First-principles data

Within r²SCAN, the (100) surface of CaSeO4 in Cmce (ending in O over CaSeO2, from the bulk band edges) is found to have a surface EA of 3.65 eV.

La$_8$Cu$_3$O$_{16}$ (010) in P1 (2 O termination above La, from the bulk band edges) was studied in r²SCAN, where its surface EA equals 4.24 eV.

Experiment gives ZnSe (cubic, F-43m) a surface electron affinity of 4.09 eV. Within HSE03, the (100) surface of ZnSe in Pmmn (4.0 Å film) is found to have a surface EA of 3.29 eV.

Within r²SCAN, the (11$\bar{2}$0) face of lutetium oxyselenide (Lu$_2$O$_2$Se) in P6$_3$/mmc (5.6 Å thin film) is found to have a surface EA of 2.81 eV.

Within r²SCAN, In$_6$WO$_{12}$ (10$\bar{1}$1) in R$\bar{3}$ (InO$_2$ termination above In, from the bulk band edges) is found to have a surface EA of 4.48 eV.

Within HSE06, Sr$_5$W$_3$O$_{14}$ (001) in Cc (Sr termination above Sr and O, from the bulk band edges) is found to have a surface EA of 0.38 eV.

Within HSE06, the (101) face of magnesium hydroxyfluoride (Mg(OH)F) in Pnma (H termination above F, from the bulk band edges) is found to have a surface EA of 0.91 eV.

Cs$_3$YF$_6$ (110) in I4/mmm (half a layer of Cs termination above 2 F, from the bulk band edges) was studied in r²SCAN, where its surface EA equals 0.13 eV.

The (110) surface of GaAlP2 in I-42d (ending in GaAlP2 over GaAlP2, from the bulk band edges) was studied in r²SCAN, where its surface EA equals 3.83 eV.

Within r²SCAN, AgVTeO$_5$ (001) in P2$_1$/c (2 O termination above V, from the bulk band edges) is found to have a surface EA of 4.14 eV.

double perovskite Ca$_2$AlTaO$_6$ (001) (2 O termination above AlTa, from the bulk band edges) was studied in HSE06, where its surface EA equals 1.51 eV.

Within HSE06, the (110) surface of LaSi2P6 in Cmc21 (ending in 2 P over LaSiP, from the bulk band edges) is found to have a surface EA of 4.07 eV.

In the lab, BaO (Fm-3m) shows a surface electron affinity of 1 eV. The (11$\bar{2}$0) face of barium oxide (BaO) in P6$_3$/mmc (BaO termination above BaO, from the bulk band edges) was studied in r²SCAN+rVV10, where its surface EA equals 0.46 eV.

The (001) surface of ZnBeSe2 in P-4m2 (ending in half a plane of Zn over Se, from the bulk band edges) was studied in r²SCAN, where its surface EA equals 2.39 eV.

BaBiO$_2$Cl (130) in Cmcm (BiO$_2$Cl termination above Ba, from the bulk band edges) was studied in r²SCAN, where its surface EA equals 1.43 eV.

Within HSE06, the (010) face of lutetium nickelate (LuNiO$_3$) in P2$_1$/c (2 O termination above Lu, from the bulk band edges) is found to have a surface EA of 5.31 eV.